First-principles data

Formula & Symmetry & Functional & Result \\
\hline
cubic perovskite SrCoO3 & Pm-3m & DFT (r2SCAN) & unit-cell volume 55.00 Å³; number of formula units Z 1 \\
HfGeTe4 & P-3m1 & r2SCAN+rVV10 & unit cell volume (Z = 1) 180.2 Å³; volume per atom 30.04 Å³ \\
Y$_{2}$TeSe$_{2}$ & Immm, orthorhombic & HSE06+D3 & conventional cell volume 301.9 Å³; number of formula units Z 2 \\
ZnRbSb & P4/nmm, tetragonal & DFT (r2SCAN) & unit cell volume (6 atoms) 186.8 Å³ \\
Mg$_{6}$As$_{3}$Bi & R-3m, rhombohedral & DFT (PBEsol) & cell volume (hexagonal axes) 746.3 Å³; number of formula units Z 3 \\
AuLi$_{3}$H$_{4}$O$_{4}$ & Cm, monoclinic & MACE-MPA-0+D3(BJ) (machine-learned potential) & unit cell volume (24 atoms) 215.7 Å³; volume per atom 8.986 Å³ \\
ZnRb$_{3}$F$_{5}$ & P4/mmm, tetragonal & DFT (r2SCAN) & cell volume V (Z = 1) 162.3 Å³ \\
ZnSiN2 & P3m1 & DFT-LDA & volume of the conventional unit cell (4 atoms) 40.84 Å³ \\